Simulation summary

TlAlW2O8 in P-3m1; EV93; mean electronic relative permittivity: 2.995; onset of strong absorption (10 per μm): 5.099 eV; reflectance at 589 nm: 10.46 %; refractive index at 589 nm: 1.956; extinction coefficient at 589 nm: 0.000; refractive index at 193 nm: 1.946
C<sub>2</sub>H<sub>4</sub>N<sub>2</sub>NiSe<sub>4</sub> in P2<sub>1</sub>/c, #14; HSE06 (remark: doubtful: it includes the strain energy of another functional's geometry); energy of formation: -0.06 eV per atom
Sn4S5 in I4/m, (211) surface; r²SCAN+rVV10; work function: 4.32 eV
cubic GaAs(100)/cubic BeTe(100) junction, fit 2; HSE06; valence offset (film less substrate): -0.14 eV
RbAlAsH in P3m1, #156; r²SCAN; theoretical band gap: 2.58 eV
Mn<sub>6</sub>BP in C2, #5; r²SCAN; largest spin moment within a sphere: 3.28 μB; best other order less best altermagnet: -60 meV per magnetic atom
CuZn5 in Cm; r²SCAN; width of hyperbolic range: 0.00 eV; mean interband ε2 from 800 to 2500 nm: 13
Ni<sub>5</sub>Zn<sub>2</sub>AlB<sub>2</sub> in P4/mbm, #127; r²SCAN; quadrupole coupling size (Al): 0.257 MHz; highest NQR line (Al): 0.077 MHz; field gradient Vzz (B): -0.64 ×10²¹ V/m²; field gradient's asymmetry (B): 0.59; quadrupole coupling size (B): 0.627 MHz; highest NQR line (B): 0.332 MHz
AlB2-type magnesium diboride in P6/mmm, #191, holes in the valence band; r²SCAN + spin-orbit coupling (remark: The undoped crystal's own electrons and holes change the coefficient by 10 μV/K or more up to 10²¹ per cm³ at 300 K, up to 10²¹ at 600 K and up to 10²¹ at 900 K, and the second set's often at heavier doping and lower temperature too. Those values hang on the overlap, and on giving electrons and holes the same relaxation time. r2SCAN can close a real gap. HSE06 gives these bands no gap); Seebeck coefficient at 900 K (doping 1e+18 per cm³): 8 μV/K; Seebeck coefficient at 900 K (doping 1e+19 per cm³): 8 μV/K; Seebeck coefficient at 900 K (doping 1e+20 per cm³): 8 μV/K; Seebeck coefficient at 900 K (doping 1e+21 per cm³): 8 μV/K
YTlGeBr<sub>6</sub> in P312, #149; SevenNet-l3i5 (machine-learned potential); lowest optical phonon at the zone centre (negative if imaginary): 21.93 cm⁻¹
Nd<sub>2</sub>CuSn<sub>6</sub>(130) surface in Cmmm, #65; r²SCAN; work function: 4.32 eV
TmPtGe in Pnma, #62; r²SCAN; electrons per atom (filled shells, Ge 4p): 3.0; band centre from the Fermi level (filled shells, Ge 4p): -3.51 eV
ZnBeSe<sub>2</sub> in I-42d, #122; AMSET without the carriers' screening of phonons (r²SCAN's bands fitted to HSE06's, with spin-orbit coupling); mobility of electrons at 900 K by AMSET: 26 cm²/(V s); peak power factor with electrons at 900 K by AMSET: 21.9 μW/(cm K²); Seebeck coefficient with 10¹⁹ electrons per cm³ at 900 K by AMSET: -397 μV/K; peak figure of merit with electrons at 900 K for an assumed lattice: 0.87; mobility of electrons at 900 K by AMSET along the second-best axis: 30 cm²/(V s); rate at which polar phonons scatter electrons in the pure crystal at 900 K: 159.0 per ps
Eu3NbO6 in P21/c; r²SCAN; bulk over shear modulus: 2.31; longitudinal sound speed: 5.41 km/s; transverse sound speed: 2.83 km/s; mean sound speed: 3.17 km/s; Debye temperature: 389 K; minimum lattice thermal conductivity: 1.0 W/(m K)
VMo<sub>4</sub>Rh<sub>5</sub> in Pmmm, #47; r²SCAN; nearest neighbours (Rh–Rh): 2.66 Å; nearest neighbours (V–Mo): 2.68 Å; nearest neighbours (Mo–Rh): 2.72 Å
Sr<sub>2</sub>Y<sub>2</sub>O<sub>5</sub> in Cmcm, #63; r²SCAN; shear modulus: 54 GPa; Young's modulus: 140 GPa
Co<sub>4</sub>Zn(101) surface in I4/m, #87, 8.9 Å thick; HSE06 (remark: doubtful: the cells may be in different spin or electronic states, so their differences needn't come from the stated change); density of states within about 0.2 eV of the Fermi level: 0.223 states/eV per atom; spin polarisation near the Fermi level: 24.65 %; largest spin moment on one atom: 2.051 μB
Ta<sub>2</sub>Co<sub>3</sub>Si(10-10) surface in P6<sub>3</sub>/mmc, #194, 12.5 Å thick; r²SCAN+rVV10 (remark: doubtful: it includes the strain energy of another functional's geometry); surface energy: 3.61 J/m²
AgInTeS in Cc, #9; r²SCAN+rVV10 and r²SCAN (remark: signs depend on the cell's orientation); piezoelectric stress coefficient (e31): -0.05 C/m²; piezoelectric stress coefficient (e32): 0.16 C/m²; piezoelectric stress coefficient (e33): 0.06 C/m²; piezoelectric stress coefficient (e35): 0.08 C/m²
FeNi<sub>2</sub>Pd<sub>6</sub> in Fmmm, #69; r²SCAN; site moments (Fe): 3.49 μB; site moments (Ni): 1.02 μB
Ag<sub>6</sub>InSb in P4/mmm, #123; r²SCAN; mean interband ε2 from 800 to 2500 nm: 43
Ca2LaRh in Pnma, (001) surface; r²SCAN; work function: 2.65 eV
WMo<sub>3</sub>S<sub>2</sub>Te<sub>6</sub> in Imm2, #44, +1.5% biaxial strain parallel to (010); r²SCAN+rVV10; hole mass (harmonic mean over directions): 1.165 m_e; mean in-plane stress, positive in tension: 2.528 GPa
CdUMoO₆ in P4₂nm, No. 102; r²SCAN+U; effective density of valence states at 300 K: 5e+19 per cm³; distance to the next valence band of its spin: 0.39 eV; distance to the valence top of the other spin: 1.81 eV